Simulation summary

With DFT (PBEsol), we obtain for BF<sub>4</sub>InTe (#216) a cell volume V (28 atoms) of 431.0 Å³ and a volume per atom of 15.39 Å³. Calculations on C<sub>2</sub>Nb<sub>3</sub>Sn<sub>2</sub>Ti (#156) with HISS yield a cell volume V of 122.6 Å³ and a number of atoms in the cell of 8. Calculations on H<sub>2</sub>RbSi (#5) with DFT (r2SCAN) yield a cell volume V (Z = 4) of 387.3 Å³ and a volume per atom of 24.21 Å³. Calculations on MoNb2N3 (P-62m) with DFT (r2SCAN) yield a cell volume V of 127.4 Å³, a number of formula units Z of 2 and a volume per atom of 10.62 Å³. Calculations on K2Ag2GeSe4 (Fddd) with DFT (r2SCAN) yield a cell volume V (72 atoms) of 2023 Å³. With rev-vdW-DF2, we obtain for Nb<sub>2</sub>S (#123) a cell volume V (12 atoms) of 202.9 Å³ and a volume per atom of 16.91 Å³. With DFT (PBEsol), we obtain for rutile GeO<sub>2</sub> a cell volume V (Z = 2) of 56.64 Å³. With r2SCAN+rVV10, we obtain for Au4BrCl3 (Cmm2) a cell volume V (16 atoms) of 400.2 Å³ and a volume per atom of 25.01 Å³. Calculations on Pb<sub>4</sub>Se<sub>5</sub>Zn (#119) with DFT (PBEsol) yield a cell volume V (20 atoms) of 692.4 Å³. Calculations on In₆AlGaPtO₈ (F4̄3m) with HISS+SOC yield a cell volume V (68 atoms) of 974.9 Å³ and a volume per atom of 14.34 Å³. Calculations on O<sub>8</sub>Se<sub>3</sub>Te (#40) with r2SCAN+D3(BJ) yield a cell volume V of 721.4 Å³, a number of atoms in the cell of 48 and a volume per atom of 15.03 Å³. With DFT (r2SCAN), we obtain for Li4InO2 (R-3m) a cell volume V (hexagonal axes) of 245.3 Å³ and a number of atoms in the cell of 21. Calculations on CsLiN<sub>12</sub>Na<sub>2</sub> (#5) with DFT (r2SCAN) yield a cell volume V of 509.1 Å³ and a number of formula units Z of 2. With hybrid DFT (HSE06), we obtain for Nb5Sn (P2/m) a cell volume V of 109.9 Å³ and a number of atoms in the cell of 6. With DFT (r2SCAN), we obtain for Na4KI5 (Immm) a cell volume V of 719.4 Å³ and a number of formula units Z of 2. Calculations on Ca<sub>3</sub>Co<sub>2</sub>O<sub>6</sub> (#167) with DFT (PBEsol) yield a cell volume V (hexagonal axes, Z = 6) of 722.6 Å³. With DFT-LDA, we obtain for CuAu-ordered AlGaN<sub>2</sub> a cell volume V of 42.74 Å³ and a number of formula units Z of 1. With r2SCAN+D4, we obtain for LaLuCCl2 (P3m1) a cell volume V (Z = 1) of 116.2 Å³. Calculations on KSr2OsTc2O9 (I4/mmm) with hybrid DFT (HSE06) yield a cell volume V (Z = 4) of 729.0 Å³ and a volume per atom of 12.15 Å³. With DFT (r2SCAN), we obtain for CrN<sub>3</sub>Ti<sub>2</sub> (#12) a cell volume V of 223.0 Å³, a number of formula units Z of 4 and a volume per atom of 9.290 Å³. With DFT (r2SCAN), we obtain for BaGa<sub>2</sub>O<sub>6</sub>Zr (#2) a cell volume V of 296.8 Å³, a number of formula units Z of 2 and a volume per atom of 14.84 Å³. With DFT (r2SCAN), we obtain for C<sub>2</sub>HfZr<sub>2</sub> (#70) a cell volume V of 1237 Å³ and a number of atoms in the cell of 80. With DFT (r2SCAN), we obtain for Au<sub>3</sub>BiKNa<sub>2</sub>Sb (#160) a cell volume V (hexagonal axes) of 646.0 Å³ and a number of atoms in the cell of 24. Calculations on Al<sub>3</sub>AuCa<sub>3</sub> (#12) with DFT (r2SCAN) yield a cell volume V (28 atoms) of 712.0 Å³ and a volume per atom of 25.43 Å³. With DFT (r2SCAN), we obtain for C<sub>3</sub>Ge<sub>5</sub>Si<sub>7</sub>Sn (#160) a cell volume V (hexagonal axes) of 851.9 Å³ and a number of atoms in the cell of 48. Calculations on O<sub>4</sub>SnZr (#13) with DFT (r2SCAN) yield a cell volume V of 146.5 Å³ and a number of atoms in the cell of 12. Calculations on NbCoTe2 (P21/c) with PBE+D3(BJ) yield a cell volume V of 339.8 Å³ and a number of atoms in the cell of 16. With DFT (r2SCAN), we obtain for CuHgPu (#74) a cell volume V (12 atoms) of 249.8 Å³. Calculations on Rb₃KU₂Te₆ (C2/m) with r2SCAN+rVV10 yield a cell volume V of 954.7 Å³ and a number of formula units Z of 2. Calculations on Na2SrCdSb2 (Pmc21) with DFT (PBEsol) yield a cell volume V of 344.9 Å³, a number of atoms in the cell of 12 and a volume per atom of 28.74 Å³. With DFT (PBEsol), we obtain for FeNi<sub>5</sub> (#189) a cell volume V (Z = 1) of 63.09 Å³. Calculations on Cl<sub>8</sub>CuGa<sub>2</sub> (#14) with r2SCAN+rVV10 yield a cell volume V (22 atoms) of 560.1 Å³.